DFT results

DFT (r2SCAN) run on ScRuRhAl (Pmmm, #47) finished: elastic constant (C11) = 296 GPa, elastic constant (C12) = 131 GPa, elastic constant (C13) = 104 GPa, elastic constant (C22) = 280 GPa, elastic constant (C23) = 145 GPa, elastic constant (C33) = 289 GPa
r2SCAN with hybrid band edges run on 4H-SiC channel with a Ti0.7Ta0.3O2.15 dielectric (remark: a learned potential made the glass; this method failed a lab check: barrier for electrons) finished: electron barrier = -0.268 eV
DD-RSH-CAM run on TaVO5 (P2_1/c, #14), interstitial Ta (Ta(i)) finished: transition level above valence band (+5/+4) = 2.75 eV, transition level below conduction band (+5/+4) = 2.38 eV
DFT (r2SCAN) run on Ba4Ag3Au (Pm, #6) finished: states at Fermi level with spin-orbit coupling = 0.64 per eV per atom
r2SCAN+rVV10 run on Mn2CoAl (F-43m, #216), Rh on the Co site (Rh(Co)), substitution level 1/8 finished: net spin moment of the cell = 64 μB, largest spin moment on one atom = 3.702 μB
r2SCAN+U run on MgCr4O8 (R-3m, #166) finished: mean Bader basin volume (Mg) = 5.2 Å³, mean Bader basin volume (Cr) = 7.3 Å³, mean Bader basin volume (O) = 13.6 Å³
SOGGA run on Ba2CdB2O6 (R-3m) finished: volume = 13.3 Å³/atom
DFT (r2SCAN) run on PaTi2O6 (P-31m) finished: volume = 12.0 Å³/atom
r2SCAN with HSE06 band edges run on Sr2Hf3O8 (C2/m, #12), F on the O site (F(O)), 8j site at (0.1, 0.22, 0.89) (remark: further charges may be stable) finished: transition level above valence band (+1/0) = 5.12 eV, transition level below conduction band (+1/0) = 0.83 eV
SevenNet-l3i5 (machine-learned potential) run on TiPtCuAu (I-4m2) finished: bulk modulus = 162 GPa
DFT (r2SCAN) run on TaNbAu (P4/nmm), (001) surface (remark: on (001), O next to Nb, H to Au and Nb) finished: energy of H2O's fragments side by side in r2SCAN = -0.48 eV
hybrid DFT (HSE06) run on SrTi11O20 (P-1, #2) finished: calculated band gap = 1.20 eV
DFT (r2SCAN) run on Nd10Au3As8O10 (I4/m), (001) surface, ending in Au3As8 over Nd finished: work function = 5.26 eV
DFT (r2SCAN) run on CsCu2Sc3Se6 (C2/m) finished: nearest neighbours (Cu–Se) = 2.40 Å, nearest neighbours (Sc–Se) = 2.70 Å, nearest neighbours (Cs–Se) = 3.72 Å
r2SCAN+rVV10 run on AgAtCl2 (C2/m, #12) finished: energy above hull = 29 meV/atom, density = 5.76 g/cm³, formation energy with spin-orbit coupling = -0.535 eV/atom
DFT (r2SCAN) run on Ag6PdF12 (R-3, #148) finished: vibrational free energy (50 K) = 35 meV/atom, vibrational free energy (100 K) = 30 meV/atom, vibrational free energy (200 K) = 10 meV/atom, vibrational free energy (298 K) = -21 meV/atom, vibrational free energy (600 K) = -156 meV/atom, vibrational free energy (1000 K) = -394 meV/atom
DFT (r2SCAN) run on CuP2 (C2/c) finished: interband ε2 (3 eV) = 16, interband ε2 (5 eV) = 10
DFT (r2SCAN) run on K2WOCl5 (I4mm) (remark: without LO-TO splitting) finished: highest zone-center phonon = 969 cm-1
r2SCAN+rVV10 shifted to the HSE06 gap run on Cs2CaCe2Se6 (C2/m, #12) finished: refractive index at 589 nm (perpendicular to the ab plane) = 2.41, refractive index at 589 nm (along b) = 2.99, refractive index at 589 nm (along a) = 3.01
DFT (r2SCAN) run on Zn2P (Fm-3m) finished: formation energy = 0.08 eV/atom
r2SCAN with spin–orbit coupling run on YFeSn3 (Amm2, #38) finished: orbital moments (spins along b, Fe) = 0.076 μB, orbital moments (spins along c, Fe) = 0.075 μB
DFT (r2SCAN) run on Tl4Pa3NpO12 (Im-3m, #229) finished: energy above hull = 15 meV/atom, cohesive energy = 6.14 eV/atom, density = 9.70 g/cm³, formation energy with spin-orbit coupling = -2.831 eV/atom
DFT (r2SCAN) run on BaVN2 (Cmce, #64), (021) slab, terminated by VN2 over BaV finished: work function = 2.89 eV
DFT (r2SCAN) run on Zr6Sn2O (P4/mnc, #128) finished: states at the Fermi level per eV per atom of its element (Zr 4d) = 0.70, states at the Fermi level per eV per atom of its element (Sn 5s) = 0.012, states at the Fermi level per eV per atom of its element (Sn 5p) = 0.13, states at the Fermi level per eV per atom of its element (O 2p) = 0.069
DFT (r2SCAN) run on Ca3Zr2TaN6 (C2/m, #12) finished: shear modulus = 142 GPa, Young's modulus = 340 GPa, Poisson ratio = 0.20, density = 6.14 g/cm³, hydrostatic bulk modulus = 187 GPa, universal anisotropy index = 0.06
DFT (r2SCAN) run on AcZrAsO2 (Cmcm) finished: elastic constant (C44) = 59.5 GPa, elastic constant (C55) = 94.1 GPa, elastic constant (C66) = 62.8 GPa
PET-OMAD-S (machine-learned potential) run on In2Al2NP3 (Pmm2, #25), +3% uniaxial deformation along [010] finished: lowest optical phonon at the zone centre (negative if imaginary) = 66.91 cm⁻¹
DFT (r2SCAN) run on CoGe4 (I4/mmm, #139) finished: plasma frequency = 5.17 eV, rms Fermi velocity = 6.90 ×10⁵ m/s, resistivity times mean free path = 13.5 ×10⁻¹⁶ Ω m², lowest plasma frequency = 4.32 eV, highest plasma frequency = 5.55 eV, resistivity times mean free path along best axis = 12.7 ×10⁻¹⁶ Ω m²
DFT (r2SCAN) run on Sr2Pd4AgGe3 (P-4m2, #115) finished: volume = 20.1 Å³/atom
HSE06 with spin–orbit coupling run on Ag2CdSiO4 (I-4), holes finished: highest power factor over relaxation time (300 K) = 4.8 ×10¹⁰ W/(m K² s), highest power factor over relaxation time (600 K) = 12 ×10¹⁰ W/(m K² s), highest power factor over relaxation time (900 K) = 19 ×10¹⁰ W/(m K² s)
DFT (r2SCAN) run on YNbF6 (Cmmm, #65) finished: magnetic moment = 0.00 μB/atom
r2SCAN+rVV10 run on cadmium chloride (CdCl2) (Pnnm, #58) finished: magnetic moment = 0.00 μB/atom